Formula & Symmetry & System & Theory & Remark & Empty surface states below conduction bottom [eV] & Tensile surface stress averaged over directions [N/m] \\
\hline
C6H8MnO4 & C2/c & (31-1) surface, ending in H (out of HCO) over O (out of H2O), H, H (out of HC), C (out of HC), 2 H (out of H2O), C, H, CO (out of HCO) and MnHC2 & r2SCAN+rVV10 & - & 0.12 & 0.7 \\
BaIr2Si9 & C2/c & (001) surface, ending in Si over 2 Si & r²SCAN & - & 0.17 & 0.0 \\
Ba$_3$Fe$_2$Ge$_4$O$_{14}$ (100) surface & #5 & terminated by half a plane of BaFe$_2$ over 2 O & r2SCAN+U & - & 1.37 & -0.8 \\
beta-SnB$_4$O$_7$ (100) surface & - & terminated by half a plane of SnO over B & r²SCAN & - & 0.42 & -1.3 \\
ordered MgSe$_{0.2}$S$_{0.8}$ (110) surface & #139 & terminated by Mg$_5$SeS$_4$ over Mg$_5$SeS$_4$ & r²SCAN & - & 0.13 & 1.6 \\
cubic BAs (110) surface & #216 & terminated by BAs over BAs & r²SCAN & - & 0.90 & 0.4 \\
AgVTeO5 & P21/c & (010) surface, ending in Ag (out of AgO) over O (out of AgO), O, V, O, Te, O and O & r²SCAN & - & 0.12 & -0.7 \\
CaMn$_2$P$_2$ (calcium manganese phosphide) & #164 & (0001) facet, terminated by half a plane of Ca over P & r²SCAN & The ionisation energy lies outside the usual range, so it may be wrong & 0.49 & -0.6 \\
BiZrO4 & P-1 & (001) surface, ending in O over BiO & r²SCAN & - & 0.40 & -0.1 \\
Cu$_2$GaAlO$_4$ (copper gallium aluminum oxide) & #164 & (11$\bar{2}$0) facet, terminated by Cu$_2$GaAlO$_4$ over Cu$_2$GaAlO$_4$ & r²SCAN & - & 0.26 & 1.0 \\
K$_2$Mn(SO$_4$)$_2$·2H$_2$O (100) surface & #2 & terminated by O over O, O and H & r2SCAN+U & - & 0.30 & 0.3 \\